Computed values

tetragonal K₂NaNbSe₄ (space group I4̄2m)
functional: DFT (PBEsol)
cell volume V (16 atoms): 461.9 Å³

orthorhombic BCuPt₃S₅ (space group P222₁)
functional: r2SCAN meta-GGA
cell volume V (Z = 4): 673.2 Å³

monoclinic Gd₄K₂Na₂Nb₂O₁₃ (space group C2/c)
functional: r2SCAN meta-GGA
cell volume V: 1351 Å³
number of formula units Z: 4
volume per atom: 14.69 Å³

B4 magnesium oxide
functional: DFT (PBE)
cell volume V (4 atoms): 49.77 Å³

orthorhombic Ba₄InO₂ (space group Ima2)
functional: r2SCAN+rVV10
cell volume V: 876.1 Å³
number of atoms in the cell: 28

La2NiO4 (space group I4/mmm)
functional: r2SCAN meta-GGA
cell volume V: 188.4 Å³
number of atoms in the cell: 14

Ba2InF7 (space group P21/c)
functional: r2SCAN meta-GGA
cell volume V: 643.2 Å³
number of formula units Z: 4

ScZr2Fe (space group Pnma)
functional: MACE-MPA-0 (machine-learned potential)
cell volume V: 320.9 Å³
number of atoms in the cell: 16
volume per atom: 20.05 Å³